Simulation summary

Task: estimate the DFT-LDA result for Zr2FeSi2 (C2/m).
Answer: D(E) averaged from about 0.2 eV below to about 0.2 eV above EF 0.566 states/eV per atom